Calculated properties

NbMo2C2 in R-3m, No. 166, spin-orbit: if heavy by isotropic Eliashberg theory in r²SCAN => superconducting transition temperature from isotropic Eliashberg theory 8.9 K
Pd6Cd2H in Fm-3m by isotropic Eliashberg theory in r²SCAN => superconducting transition temperature from isotropic Eliashberg theory 0.0 K